Calculated properties

Task: estimate the DFT-LDA result for BaSrSe₂O₆ [R3̄].
Answer: volume of the conventional unit cell (hexagonal axes) 501.1 Å³ and number of formula units Z 3

Task: estimate the HSE result for PtAu₄ intermetallic [I4/m].
Answer: cell volume 170.2 Å³ and number of atoms in the cell 10

Q: What does SevenNet-0 (machine-learned potential) give for AlB2-type scandium diboride?
A: The unit cell volume is 30.24 Å³ and the number of formula units Z is 1.

Task: estimate the r²SCAN result for Ni₃AuSn₂Bi intermetallic [P1].
Answer: cell volume 125.7 Å³ and number of atoms in the cell 7

Q: What does SG4 give for CdHg₄Se₂STe₂ [Cm]?
A: The unit cell volume is 604.6 Å³ and the number of formula units Z is 2.

Q: What does r²SCAN give for CeIr₃Si₂ (cerium iridium silicide) [P6/mmm]?
A: The cell volume (6 atoms) is 99.36 Å³ and the volume per atom is 16.56 Å³.

Task: estimate the PET-OMat-S (machine-learned potential) result for MoTiSi₂ (molybdenum titanium silicide) [R3̄m].
Answer: cell volume (hexagonal axes, Z = 3) 191.9 Å³

Q: What does r²SCAN give for HfZr2Se6 [P-3m1]?
A: The unit cell volume is 240.9 Å³, the number of formula units Z is 1 and the volume per atom is 26.77 Å³.

Task: estimate the r2SCAN+U result for Ba₂MnFeO₆ (barium manganese iron oxide) [Cc].
Answer: volume of the unit cell 521.2 Å³, number of atoms in the cell 40 and volume per atom 13.03 Å³

Q: What does r²SCAN give for Sr₂Pd₂Cd intermetallic [Immm]?
A: The unit cell volume (Z = 2) is 254.6 Å³.

Task: estimate the GGA-PBE result for CaPd₄In₃ intermetallic [Im3̄m].
Answer: conventional cell volume 300.0 Å³ and number of atoms in the cell 16

Task: estimate the TPSS result for CdHgSTe [R3m].
Answer: unit-cell volume (hexagonal axes) 377.3 Å³ and number of atoms in the cell 12